Simulation summary

Formula, Space group, Functional, Result
As4Ba2In2Sr, No. 12, PET-MAD-S 1.6 (machine-learned potential), unit-cell volume 546.4 Å³; number of atoms in the cell 18
Fe4MnO8Zn, No. 216, r2SCAN+U, unit-cell volume (Z = 4) 612.6 Å³
Co3Zn2, No. 166, r2SCAN, unit-cell volume (hexagonal axes) 176.2 Å³; number of atoms in the cell 15; volume per atom 11.75 Å³
AsBiSb2Sc4, No. 10, r2SCAN, unit-cell volume 196.8 Å³; number of atoms in the cell 8
Ga2In3N2Sb3, No. 5, PBEsol, unit-cell volume (Z = 2) 461.6 Å³; volume per atom 23.08 Å³
Nb3S6Se2Ti, No. 166, PBEsol, unit-cell volume (hexagonal axes) 691.9 Å³; number of formula units Z 3
O6Sr2TiZr, No. 87, r2SCAN, unit-cell volume (20 atoms) 259.1 Å³
Bi2CoCu4Pd5, No. 8, PBEsol, unit-cell volume (Z = 2) 360.5 Å³; volume per atom 15.02 Å³
scheelite-type CaO4Se, -, PBEsol, unit-cell volume 296.1 Å³; number of formula units Z 4
Sr6Y3Cu8FeO22, Pmm2, r2SCAN+U, unit-cell volume 491.2 Å³; number of atoms in the cell 40
Cd2HgSTe2, P3m1, RPBE, unit-cell volume 207.0 Å³; number of atoms in the cell 6
Cs3MnBr5, I4/mcm, r2SCAN+U+rVV10, unit-cell volume (36 atoms) 1383 Å³; volume per atom 38.41 Å³